First-principles data

Within r²SCAN+U, GdNiSO7H3 (Pnma) is found to have a hole effective mass along b of 5.1 mₑ, a hole mass parallel to the c-axis of 36 mₑ and a mh* along a of 45 mₑ.
A film, in (110) orientation, of Zn2AuTi (about 9 Å thick, with Ag for the outermost Zn) was studied in HSEsol, where its electronic DOS in a window of about ±0.2 eV centered on the Fermi energy equals 0.306 states/eV per atom, its spin polarization near the Fermi level equals -24.45 % and its largest local magnetic moment (spin contribution) equals 1.080 μ_B.
Within r²SCAN + SOC, C18H26Cl2N2 (P-1) is found to have an energy separation of the spin-split valence bands of 0.00 meV, a VB spin-splitting coefficient α of 0.00 eV Å, a conduction band spin-splitting energy of 0.00 meV and a spin-splitting parameter α of the conduction band of 0.00 eV Å.
Within DFT-r2SCAN, UAg2S3 (C2/m) is found to have an energy above the ground-state hull of 35 meV atom⁻¹, an atomisation energy per atom of 4.28 eV atom⁻¹, a crystal density of 6.62 g cm⁻³ and a ΔEf with SOC of -0.926 eV atom⁻¹.
P-6m2 NbN(10-11) deposited on I4/mmm TiGa3(001) was studied in r²SCAN+rVV10, where its separation work equals 3.61 J m-2, its minimum interfacial distance equals 2.23 Å and its contact potential equals -0.76 eV.
Within r²SCAN+rVV10, YRbPo2 (R-3m) is found to have an electron band mass of 0.50 mₑ.
Within r²SCAN+rVV10, RbGeI3 (Pnma) is found to have a hole effective mass along b of 0.68 mₑ, a mh* along a of 1.0 mₑ and a hole mass parallel to the c-axis of 1.3 mₑ.
NiRh2F12 (P-1) was studied in r²SCAN+U+rVV10 shifted to the HSE06 gap, where its calculated absorption onset energy minus bandgap equals 0.00 eV, its direct-transition absorption onset at α = 10 × 10⁴ cm⁻¹ equals 2.01 eV, its direct optical absorption coefficient α at λ = 589 nm equals 53 per μm and its η_max of an ideal 0.5 μm thick solar cell (direct transitions only) equals 15.6 %.